Computed values

[DFT-r2SCAN] Sc3ThHfCN4 in C2/m: cell volume V = 521.2 Å³, number of formula units Z = 4
[r2SCAN+rVV10] rhombohedral I₆Tl₂Zr in R3̄, rhombohedral: cell volume V (hexagonal axes) = 1087 Å³, number of atoms in the cell = 27, volume per atom = 40.26 Å³
[DFT-PBEsol] tetragonal BHf₅N₄ in I4/m, tetragonal: cell volume V = 235.1 Å³, number of formula units Z = 2
[PET-MAD-S 1.6 (machine-learned potential)] rhombohedral InNZr₂ in R3̄m, rhombohedral: cell volume V (hexagonal axes) = 210.1 Å³, number of atoms in the cell = 12